DFT results

[r2SCAN meta-GGA] rhombohedral cadmium titanate in R3c: lowest optical phonon frequency at Γ (imaginary shown as negative) = 99.10 cm⁻¹, ε_∞ (isotropic average) = 5.676, orientationally averaged refractive index in the long-wavelength limit = 2.382, double refraction (n_e − n_o) = -0.161